DFT results

Task: estimate the DD-RSH-CAM, as a correction to r²SCAN+rVV10 result for cubic Mg3ZnTe4(110) (P-43m, cubic).
Answer: surface DD-RSH-CAM ionization potential 6.52 eV and surface electron affinity (EA) from the DD-RSH-CAM hybrid functional 3.06 eV